Calculated properties

* Pt2Cl5F3 (Cm): r²SCAN softest optical mode frequency at q = 0 (negative if unstable) 67.63 1/cm
* MoHfGe (Pnma, #62), uniaxial ε_[010] = +1.5%, ε_⊥ = 0: GGA-PBEsol softest optical mode frequency at q = 0 (negative if unstable) 82.65 1/cm